DFT results

AgGaTeS (Cc, monoclinic) by r2SCAN+rVV10 -> lowest energy change on exchanging the positions of two dissimilar atoms 1.36 eV
cerium osmium platinum silicide (Ce2OsPt3Si4) (P-4m2, tetragonal) by DFT (r2SCAN) -> Ce 5d contribution to N(E_F) in states per eV per Ce atom 0.43, Ce 4f contribution to N(E_F) in states per eV per Ce atom 0.98, Os 5d contribution to N(E_F) in states per eV per Os atom 0.30, Pt 5d contribution to N(E_F) in states per eV per Pt atom 0.11, Si 3p contribution to N(E_F) in states per eV per Si atom 0.18
LaGaTeO6 (P-31c, trigonal) by DFT (r2SCAN) -> mean Bader effective charge Q_B of La 2.32 e, mean Bader effective charge Q_B of Ga 2.02 e, mean Bader effective charge Q_B of Te 3.44 e, mean Bader effective charge Q_B of O -1.30 e
sodium cerium indium sulfide (Na4Ce3InS8) (R-3m, rhombohedral) by DFT (r2SCAN) -> saturation magnetic polarisation J_s 0.029 T, spin polarization P at the Fermi energy 23 %
potassium chromium titanium sulfide (K2Cr2TiS6) (C2/m, monoclinic) by DFT (r2SCAN) -> nearest-neighbour bond length d(Cr–S) 2.42 Å, nearest-neighbour bond length d(Ti–S) 2.44 Å, nearest-neighbour bond length d(K–S) 3.13 Å
USbS (P4/nmm) by DFT (r2SCAN) -> mean Bader effective charge Q_B of U 1.78 e, mean Bader effective charge Q_B of Sb -0.48 e, mean Bader effective charge Q_B of S -1.30 e
Ca–amorphous Al2O3 interface by DFT (r2SCAN) (remark: a learned potential made the glass; this method failed a lab check: effective work function on HfO₂) -> effective work function 3.26 eV
Zr3C2N (P-3m1, trigonal) by DFT (PBEsol) -> ρλ figure of merit for basal-plane transport 13.37 10⁻¹⁶ Ω m², bulk resistivity × MFP, c direction 22.75 10⁻¹⁶ Ω m², Hill-averaged Poisson ratio 0.202, longitudinal sound velocity v_l (polycrystalline) 8.414 km s⁻¹, aggregate shear-wave velocity V_S 5.144 km s⁻¹, Debye characteristic temperature from elastic data 729.6 K